Computed values

crystal & space group & method & specific heat c$_v$ at 298 K [J/(g K)] \\
\hline
Li$_3$BP$_2$O$_8$ & P$\bar{1}$, no. 2 & DFT-r2SCAN & 0.952 \\
Sr$_3$Ta$_2$O$_8$ & C2/c, no. 15 & DFT-r2SCAN & 0.339 \\
Y2ZrS5 & Pnma & DFT-r2SCAN & 0.423 \\
SrTiGe2O7 & C2 & DFT-r2SCAN & 0.516 \\
LuRhO3 & Pnma & DFT-r2SCAN & 0.295 \\
YScSe$_3$ & R3, no. 146 & r²SCAN+rVV10 & 0.320 \\
Sc$_3$InS$_6$ & R3, no. 146 & DFT-r2SCAN & 0.512 \\
CsLiHgS2 & Cmme & r²SCAN+rVV10 & 0.284 \\